DFT results

Crystal  Symmetry  System  Method  Remark  Result
Ca2Cu3Ga2  C2/m, No. 12  -  DFT-r2SCAN  -  reflectivity at 450 nm 50 %; reflectivity at 550 nm 58 %; reflectivity at 633 nm 61 %; reflectivity at 650 nm 62 %
AgCuAl6  Fm-3m, No. 225  -  DFT-HSE06  -  heat of formation 0.02 eV/atom
NiSbF5  P-1, No. 2  -  DFT-HSE06  -  maximum magnitude of the atomic-sphere moment μ(Ni) 1.75 μB
Sc4NbGa3  I4/mcm, No. 140  -  DFT-r2SCAN  -  Sc 3d PDOS at EF (states/eV/Sc atom) 0.47; Nb 4d PDOS at EF (states/eV/Nb atom) 0.70; Ga 4s PDOS at EF (states/eV/Ga atom) 0.014; Ga 4p PDOS at EF (states/eV/Ga atom) 0.14
Ba4N2HCl  R-3m, No. 166  -  DFT-r2SCAN  -  lowest Γ-point phonon frequency excluding acoustic modes (imaginary reported as negative) 25.62 cm^-1; orientationally averaged electronic relative permittivity εr,∞ 5.278; static refractive index n(0) averaged over directions 2.297
Ba2PbSrO4  P4/mmm, No. 123  -  TM  -  electron effective mass m* 0.58 m₀
Rb4SrBr6  R-3c, No. 167  -  r²SCAN+rVV10  -  absolute value of eQV_zz/h at the bromine nucleus 17.5 MHz; max. NQR freq. (Br) 10.1 MHz
TiNi2Si3  I4/mmm, No. 139  -  DFT-PBEsol  doubtful: it relaxed to a cell whose proportions differ from the given one's by over 8%  density of states within about 0.4 eV of the Fermi energy 0.451 states/eV per atom
C4H20MnN4Te2  C2/c, No. 15  -  r²SCAN+rVV10  -  magnetic moment per atom 0.00 μB per atom
monoclinic GeP  -  S(P) defect, site 4i at 0.04 0 0.33  r²SCAN+rVV10 with HSE06 band edges  further charges may be stable  zero-phonon line energy E_ZPL for capture of a hole by the defect with charge -1 0.70 eV; structural relaxation energy after a defect of charge -1 captures a hole 0.32 eV; mean phonon energy ħω for hole capture at q = -1 24 meV; lower limit on the Huang–Rhys factor for hole capture by a center of charge -1 13.5; classical hole capture barrier from the configuration coordinate diagram (initial charge -1) 0.11 eV; PL peak position for radiative hole capture by the -1 charge state 0.38 eV
MgPt2Zn  P4/mmm  -  DFT-r2SCAN  -  reflectivity at 450 nm 52 %; reflectivity at 550 nm 58 %; reflectivity at 633 nm 60 %; reflectivity at 650 nm 61 %
BeZn4S4Te  R3m, No. 160  -2.4% uniaxial strain along [11-20]  DFT-r2SCAN  -  strain energy Es 3.484 meV atom⁻¹; tension-positive uniaxial stress -2.336 GPa